Simulation summary

Crystal & Space group & Case & Functional & Remark & Result \\
\hline
Bi2Se3 & P21/m & at T = 300 K & r2SCAN+rVV10 & - & frequency below which heat is carried (50%) 20 cm-1; frequency below which heat is carried (90%) 74 cm-1 \\
EuPdIn2 & Cmcm & - & r²SCAN & - & mean Bader charge (Eu) 1.27 e; mean Bader charge (Pd) -1.07 e; mean Bader charge (In) -0.10 e \\
Cs8Cu16PdV7Se32 & P1 & - & HSE06 & - & calculated band gap 0.76 eV \\
Nd2ONBr & P3m1 & - & HSE06 & 4f levels left out & calculated least direct gap 3.46 eV \\
In6Rh2Pt & P-3m1 & - & PBEsol+DMFT & - & largest lasting moment of a d shell in the paramagnet 0.041 μB; largest instantaneous moment of a d shell 1.108 μB; mass enhancement of the quasiparticles 1.051 \\
Zr5MoN6 & C2/m & - & r²SCAN & - & daylight through a 10 nm film 29 %; width of hyperbolic range 0.10 eV; mean interband ε2 from 800 to 2500 nm 32 \\
BaAlSiH & P3m1 & at T = 600 K & r²SCAN & - & median free path (heat carriers) 51 nm; median speed (heat carriers) 2.9 km/s; median lifetime (heat carriers) 17 ps \\
ZrSnSe4 & Imm2 & - & perturbation theory (r2SCAN) & - & electronic permittivity, as AMSET was given it 9.7 \\
Cs2ReO3Cl3 & Pnma & (1 0 1) facet, terminated by 2 Cl, with CsCl beneath, from the bulk band edges & HSE06 & - & surface electron affinity 3.91 eV \\
4H-SiC & P63mc & Mg_Si–H_i & HSE06 & - & binding energy (positive if they attract) (Mg_Si(0) + H_i(+1) → Mg_Si–H_i(+1)) 1.45 eV; binding energy (positive if they attract) (Mg_Si(-1) + H_i(+1) → Mg_Si–H_i(0)) 1.89 eV; binding energy (positive if they attract) (Mg_Si(-2) + H_i(+1) → Mg_Si–H_i(-1)) 2.40 eV \\
LiSiNO & Pmmn & constrained to the LiTiNO lattice & r²SCAN & doubtful: two programs disagree under PBEsol & lowest optical phonon at the zone centre (negative if imaginary) -182.3 cm⁻¹ \\
Hf3Se5Te & R3 & - & r2SCAN+rVV10 & doubtful: it includes the strain energy of another functional's geometry & formation energy -1.45 eV/atom \\
Cu2F3 & Imm2 & - & HSE06 & - & calculated gap of one spin 3.98 eV \\
PdTi4S8 & R-3m & - & r²SCAN & - & resistivity times mean free path along worst axis 68.5 ×10⁻¹⁶ Ω m² \\
YSi3N5 & P212121 & - & r²SCAN & - & bulk over shear modulus 1.64; longitudinal sound speed 8.81 km/s; transverse sound speed 5.11 km/s; mean sound speed 5.67 km/s; Debye temperature 752 K; minimum lattice thermal conductivity 2.1 W/(m K) \\
ZrPtAgIn & F-43m & - & r²SCAN & - & colour CIELAB (L*) 73; colour CIELAB (a*) 0.00; colour CIELAB (b*) -2; colour CIELAB (C*) 2 \\